When Mg<sub>2</sub>SrGe (space group P4/nmm) is calculated with r2SCAN meta-GGA, the closest Mg–Ge contact distance is 2.78 angstrom and the closest Sr–Ge contact distance is 3.31 angstrom. When ScHfTi (space group Cmcm) is calculated with r2SCAN meta-GGA, the closest Hf–Ti contact distance is 2.98 angstrom and the closest Sc–Hf contact distance is 3.10 angstrom. We ran r2SCAN+rVV10 on BiZnBa<sub>2</sub>As (space group Cmc2<sub>1</sub>) and found that its closest Zn–As contact distance is 2.64 angstrom, its closest Zn–Bi contact distance is 2.99 angstrom and its closest Ba–As contact distance is 3.19 angstrom. We ran r2SCAN+rVV10 on CuAgBr<sub>6</sub> (space group P-1) and found that its minimum Br–Br interatomic distance is 2.30 angstrom, its closest Cu–Br contact distance is 2.40 angstrom and its closest Ag–Br contact distance is 2.57 angstrom.